Formula; Space group; Theory; Result
cubic Ba2 O6 Sb1 Sr1; Fm-3m, cubic; r²SCAN; N(EF) including spin-orbit coupling 0.56 per eV per atom
La2Pt9Al16; Immm; r²SCAN; "N(EF) including spin-orbit coupling 0.25 per eV per atom; cohesive energy including spin-orbit coupling 5.20 eV/atom"
hexagonal ordered Mg7Sn0.5Si0.5; P-6m2, hexagonal; r²SCAN; N(EF) including spin-orbit coupling 0.41 per eV per atom
orthorhombic Bi4 Mg1 Ni2; Cmcm, orthorhombic; r2SCAN+rVV10; N(EF) including spin-orbit coupling 0.46 per eV per atom
Hf2TiNi3PdAs4; Pm; r²SCAN; N(EF) including spin-orbit coupling 0.12 per eV per atom
monoclinic Al1 Ni5 Pt6; C2/m, monoclinic; r²SCAN; "N(EF) including spin-orbit coupling 0.79 per eV per atom; cohesive energy including spin-orbit coupling 5.08 eV/atom"
monoclinic Br8 Mn1 Na2 Pb1; P2/m, monoclinic; r2SCAN+U+rVV10; N(EF) including spin-orbit coupling 0.35 per eV per atom
orthorhombic Ca1 Ir1 Mg1 Sn1; Cmc2_1, orthorhombic; r²SCAN; N(EF) including spin-orbit coupling 0.40 per eV per atom
tetragonal Sr4 Te5 Y1; I4/m, tetragonal; r2SCAN+rVV10; N(EF) including spin-orbit coupling 0.30 per eV per atom
EuPuN2; R-3m; r²SCAN; N(EF) including spin-orbit coupling 1.12 per eV per atom
cubic Ru1 Ta1 V1 W1; F-43m, cubic; r²SCAN; "N(EF) including spin-orbit coupling 0.29 per eV per atom; cohesive energy including spin-orbit coupling 6.69 eV/atom"
hexagonal Bi1 Pd2 Sb1; P-6m2, hexagonal; r²SCAN; N(EF) including spin-orbit coupling 0.45 per eV per atom
Ca2IrGa; R3m; r2SCAN+rVV10; N(EF) including spin-orbit coupling 0.58 per eV per atom
trigonal La1 Mg1 Pt2 Si2; P-3m1, trigonal; r²SCAN; "N(EF) including spin-orbit coupling 0.45 per eV per atom; cohesive energy including spin-orbit coupling 5.20 eV/atom"
hexagonal Ag1 Au1 Ba2 Bi2; P-6m2, hexagonal; r2SCAN+rVV10; N(EF) including spin-orbit coupling 0.017 per eV per atom
cubic Co1 V6 W1; Pm-3, cubic; r²SCAN; "N(EF) including spin-orbit coupling 1.11 per eV per atom; cohesive energy including spin-orbit coupling 5.02 eV/atom"